Calculated properties

Formula, Symmetry, Functional, Remark, Result
manganese monochloride, Pm-3m, r2SCANh, -, unit-cell volume 34.00 Å³; number of formula units Z 1
TiMoInC, P63mc, PET-OMat-S (machine-learned potential), -, conventional cell volume (Z = 2) 118.6 Å³
ScTaP, P4/nmm, DFT-r2SCAN, -, cell volume (Z = 2) 103.9 Å³; volume per atom 17.32 Å³
ordered Cs0.5Rb0.5CaSb, P4mm, DFT-r2SCAN, -, unit-cell volume 254.9 Å³; number of atoms in the cell 6; volume per atom 42.49 Å³
K2MnBr4, I4/mmm, DFT-r2SCAN, not the ground state, volume of the conventional unit cell 461.6 Å³; number of formula units Z 2; volume per atom 32.97 Å³
B2 LaCd, -, DFT-r2SCAN, -, cell volume V 60.70 Å³; number of formula units Z 1; volume per atom 30.35 Å³
WC-type niobium nitride, -, DFT-PBEsol, doubtful: it relaxed to a cell whose proportions differ from the given one's by over 8%, conventional cell volume (Z = 1) 21.28 Å³
VW3, Immm, DFT-PBEsol, -, unit cell volume (8 atoms) 119.9 Å³
MgPt3O6, Cmmm, vdW-DF, -, volume of the conventional unit cell (20 atoms) 240.0 Å³
BaCdN2C2S2Cl2, Pm, SevenNet-l3i5 (machine-learned potential), -, unit cell volume 255.9 Å³; number of formula units Z 1
SrCoSi, P4/nmm, r2SCAN+rVV10, -, cell volume (Z = 2) 135.2 Å³
In3ScO6, R32, DFT-PBE, -, "unit cell volume (hexagonal axes, 60 atoms) 777.6 Å³; volume per atom 12.96 Å³"
aluminum antimonide, F-43m, PET-MAD-S 1.6 (machine-learned potential), -, volume of the unit cell 236.4 Å³; number of atoms in the cell 8
Ir7Ag, Fm-3m, DFT-r2SCAN, -, unit cell volume (32 atoms) 463.7 Å³
cubic zirconia, -, revTPSS, -, volume of the conventional unit cell (Z = 4) 132.5 Å³
InGaPAs, R3m, MACE-MPA-0 (machine-learned potential), -, "unit cell volume (hexagonal axes, 24 atoms) 605.7 Å³"